At the PBEsol+DMFT level, a (001) slab of Ti3V2N4 (space group C2/m) (12.4-Å-thick slab) shows an electronic specific-heat coefficient γ of 27.522 mJ/(mol K²).